Simulation summary

According to r2SCAN, the (110) surface plane of FePd5 (Cmmm, #65) (terminated by Pd over Fe and, on the other side, terminated by Pd over Pd and Pd) has an avg. surface energy γ_s of 1.90 J m-2 and a mean direction-averaged surface stress (tensile positive) of 1.8 N/m.
At the r2SCAN level, the (001) surface plane of Ni19Ge12 (C2, #5) (terminated by NiGe3 over 3 Ni and, on the other side, terminated by 3 Ni over Ni2Ge3, 3 Ni, Ni2Ge3, 3 Ni and Ni2Ge3) shows an avg. surface energy γ_s of 1.73 J m-2 and a mean direction-averaged surface stress (tensile positive) of 0.8 N/m.
At the r2SCAN+rVV10 level, the (10-11) surface plane of SrAs (P-62m, #189) (terminated by Sr over As and, on the other side, terminated by As over Sr) shows an avg. surface energy γ_s of 0.89 J m-2 and a mean direction-averaged surface stress (tensile positive) of 0.4 N/m.
At the r2SCAN+rVV10 level, the (001) surface plane of Ag2ZnGeTe4 (I-4, #82) (terminated by a half layer of AgZn over 2 Te) shows an avg. surface energy γ_s of 0.62 J m-2 and a mean direction-averaged surface stress (tensile positive) of 0.2 N/m.
According to r2SCAN, the (100) surface plane of Ca3Ni4Si4 (I-43m, #217) (terminated by a half layer of Ca over 2 Ni) has an avg. surface energy γ_s of 1.36 J m-2 and a mean direction-averaged surface stress (tensile positive) of 0.9 N/m.
At the r2SCAN level, the (0001) surface of Fe6Ge2Si (P-62m) (ending in Fe3Si over Fe3Ge2 and, on the other side, ending in Fe3Ge2 over Fe3Si) shows an avg. surface energy γ_s of 1.88 J m-2 and a mean direction-averaged surface stress (tensile positive) of -0.1 N/m.
At the r2SCAN+rVV10 level, the (20-1) surface plane of ordered SnTe0.5Se1.5 (Pm, #6) (terminated by Se over Sn and Se and, on the other side, terminated by Se over Sn and Te) shows an avg. surface energy γ_s of 0.27 J m-2 and a mean direction-averaged surface stress (tensile positive) of 0.3 N/m.
At the r2SCAN level, the (110) surface plane of Mg17GaAl11 (Cm, #8) (terminated by 2 Mg over 2 Al and, on the other side, terminated by 2 Mg over GaAl) shows an avg. surface energy γ_s of 0.70 J m-2 and a mean direction-averaged surface stress (tensile positive) of 1.4 N/m.
According to r2SCAN, the (10-11) surface plane of Nb2PtGa3 (P6_3/mmc, #194) (terminated by 2 Ga over Pt and, on the other side, terminated by Nb over NbGa) has an avg. surface energy γ_s of 1.91 J m-2 and a mean direction-averaged surface stress (tensile positive) of 3.2 N/m.
At the r2SCAN+U level, the (010) surface plane of BaAgNiF6 (C2, #5) (terminated by a half layer of BaF2 over Ag and, on the other side, terminated by a half layer of BaF2 over NiF2) shows an avg. surface energy γ_s of 0.46 J m-2 and a mean direction-averaged surface stress (tensile positive) of 0.1 N/m.
According to r2SCAN, the (103) surface plane of LuCoC (P4_2/mmc, #131) (terminated by a half layer of Co over Lu, CoC1.5 (out of CoC2) and Lu and, on the other side, terminated by 0.5 C (out of CoC2) over a half layer of Co and Lu) has an avg. surface energy γ_s of 2.24 J m-2 and a mean direction-averaged surface stress (tensile positive) of 0.7 N/m.
At the r2SCAN level, the (20-1) surface plane of FeMo2S4 (C2/c, #15) (terminated by a half layer of S over Mo, Mo, a half layer of S, a half layer of S, 2 S and 2 S and, on the other side, terminated by a half layer of S over a half layer of S, Fe, Fe, Mo, Mo, 2 S, a half layer of S, 2 S, 2 S, Mo, Mo, Fe, Fe, Mo, Mo, 2 S, 2 S and 2 S) shows an avg. surface energy γ_s of 0.81 J m-2 and a mean direction-averaged surface stress (tensile positive) of 0.6 N/m.
At the r2SCAN level, the (10-10) surface plane of ordered LaCuGe0.5Si0.5 (P-6m2, #187) (terminated by CuGe over CuSi and, on the other side, terminated by 2 La over CuSi) shows an avg. surface energy γ_s of 1.64 J m-2 and a mean direction-averaged surface stress (tensile positive) of 1.0 N/m.
At the r2SCAN level, the (10-11) surface of TaRu3 (P-6m2) (ending in Ta over Ru and, on the other side, ending in Ru over Ru and Ru) shows an avg. surface energy γ_s of 2.70 J m-2 and a mean direction-averaged surface stress (tensile positive) of 4.0 N/m.
According to r2SCAN, the (103) surface of Ni2O(PO4) (I41/amd) (ending in O over O and, on the other side, ending in O over Ni and O) has an avg. surface energy γ_s of 1.29 J m-2 and a mean direction-averaged surface stress (tensile positive) of 1.2 N/m.
According to r2SCAN, the (100) surface of MgZn3F8 (Cm) (ending in F over Zn and F and, on the other side, ending in F over Zn and 2 F) has an avg. surface energy γ_s of 0.39 J m-2 and a mean direction-averaged surface stress (tensile positive) of 0.5 N/m.